DFT results

[PBEsol+DMFT] Ni4Pt4Cu in I4/mmm, under biaxial strain of +3% in the (110) plane, other dimensions fixed: γel = 90.99 mJ/(mol K²)
[r2SCAN] LaIrPtAl5 in Imm2: energy above the convex hull = 33 meV atom⁻¹, crystal binding energy relative to isolated atoms = 5.26 eV per atom, Fermi-level density of states = 0.31 per eV per atom, unrenormalized Sommerfeld coefficient γ0 = 5.84 mJ/(mol K²), calculated density = 7.36 g/cm3, formation energy with SOC = -0.915 eV per atom
[r2SCAN] famatinite-type In3GaAs4: lowest optical-branch frequency at the BZ center (negative for an imaginary mode) = 58.45 cm⁻¹, direction-averaged CLTE at room temperature = 5.236 ×10⁻⁶ K⁻¹, Grüneisen coefficient at a temperature of 300 K = 0.655, isobaric heat capacity at room temperature = 189.60 J/(mol K), third-law entropy at 298.15 K = 296.08 J/(mol K)
[r2SCAN] AuAl2 with bismuth occupying 4 out of 14 aluminum sites (remark: it fails the test of stability): relative volume of formation = 6.29 %, formation energy = -0.231 eV/atom, energy relative to competing phases = 0.13 eV/atom
[r2SCAN] Al2IrO6 in P42/mnm: 50 K vibrational entropy = 2.7 J/(mol K), 100 K vibrational entropy = 17.1 J/(mol K), 200 K vibrational entropy = 63.9 J/(mol K), 298 K vibrational entropy = 115.2 J/(mol K), 600 K vibrational entropy = 240.3 J/(mol K), 1000 K vibrational entropy = 347.4 J/(mol K)
[r2SCAN+rVV10] La4AuTe2Se in P2/m: energy above the convex hull = 23 meV atom⁻¹, crystal binding energy relative to isolated atoms = 5.24 eV per atom, Fermi-level density of states = 0.83 per eV per atom, unrenormalized Sommerfeld coefficient γ0 = 15.76 mJ/(mol K²), calculated density = 7.16 g/cm3, formation energy with SOC = -1.694 eV per atom
[r2SCAN] Li4RhSbO6 in C2: CV at 50 K = 18 J/(mol K), CV at 100 K = 72 J/(mol K), CV at 200 K = 173 J/(mol K), CV at 298 K = 226 J/(mol K), CV at 600 K = 277 J/(mol K), CV at 1000 K = 292 J/(mol K)
[r2SCAN] Pd8Au2P in Immm: energy above the convex hull = 45 meV atom⁻¹, crystal binding energy relative to isolated atoms = 4.12 eV per atom, Fermi-level density of states = 0.39 per eV per atom, unrenormalized Sommerfeld coefficient γ0 = 10.0 mJ/(mol K²), calculated density = 12.37 g/cm3, formation energy with SOC = -0.209 eV per atom